DFT results

barium iridium arsenide (BaIrAs2) in Cmcm was studied in PBEsol, where its unit-cell volume (Z = 4) equals 354.7 Å³ and its volume per atom equals 22.17 Å³.